Calculated properties

crystal  space group  theory  remark  result
ZrBaSeS2  Pnma, no. 62  r2SCAN+rVV10  -  volume of the conventional unit cell 503.6 Å³; number of atoms in the cell 20
Lu3O  P63/mcm, no. 193  r2SCAN+SOC  -  cell volume V 171.0 Å³; number of formula units Z 2
PdNiPt4Fe8  Amm2, no. 38  EAM (force field)  doubtful: it relaxed to a cell whose proportions differ from the given one's by over 8%  unit cell volume (28 atoms) 346.2 Å³
CuAgY2  P4/mmm, no. 123  r2SCAN  -  unit cell volume (4 atoms) 89.61 Å³
WNi2Si3  Pmc21  PET-OMat-S (machine-learned potential)  -  conventional cell volume 156.6 Å³; number of formula units Z 2
Ni  Fm-3m  r2SCAN  -  cell volume (4 atoms) 42.08 Å³
orthorhombic-I HfO2  Pbca, no. 61  PBEsol  -  unit cell volume 271.3 Å³; number of atoms in the cell 24
ZnCu2Ir  I4/mmm, no. 139  r2SCAN  -  cell volume (Z = 2) 101.7 Å³
Ho3In5  Cmcm  r2SCAN  -  unit-cell volume 807.4 Å³; number of formula units Z 4
MoCaN2  P63/mmc, no. 194  PBEsol  -  unit-cell volume 88.06 Å³; number of atoms in the cell 8
SbBP2  P3m1, no. 156  rev-vdW-DF2  -  unit cell volume 152.6 Å³; number of atoms in the cell 8
TiFeSb  P63mc  SCAN+rVV10  doubtful  volume of the conventional unit cell (6 atoms) 100.1 Å³